Computed values

crystal  symmetry  system  experiment  theory  remark  result
TiW₂CN₂  P6̄m2, No. 187  -  -  PBE  -  volume 10 Å³ per atom
rocksalt calcium oxide  Fm3̄m, No. 225  -  bulk modulus = 112.5 GPa (rock salt, 298 K, adiabatic, from single-crystal elastic constants, ultrasonic pulse)  PBE  -  bulk modulus 106 GPa
Ti₂Si₂N₅  P3̄m1, No. 164  -  -  r2SCAN+rVV10, for the best-conducting or the mean polarisation  -  photon energy at which transitions between bands give an ε2 of 1 for the best-conducting or the mean polarisation 1.06 eV; energy of the lowest plasmon for the best-conducting or the mean polarisation 1.26 eV
CoNiSi₄  R3̄m, No. 166  -  -  PBEsol  -  density of states within about 0.2 eV of the Fermi level 0.180 states/eV per atom
Ag₂AlBC₂  P6̄m2, No. 187  -  -  MACE-MPA-0 (machine-learned potential)  doubtful: it relaxed to a cell whose proportions differ from the given one's by over 8%  lowest optical phonon at the zone centre (negative if imaginary) -222.7 cm⁻¹
Zr₃FeH₈  Pm3̄m, No. 221  -  -  r²SCAN  -  energy of formation -0.4 eV per atom
Li₃Sb (lithium antimonide)  Fm3̄m, No. 225  uniaxially strained by +0.8% along [110]  unstrained Li3Sb (β, Fm-3m): band gap = 1.25 eV  mBJ  -  theoretical band gap 1.2 eV
SrCrO4  P6222  -  -  PBEsol  -  rise of pressure for each kelvin at fixed volume and 300 K by PBEsol 1.23 MPa/K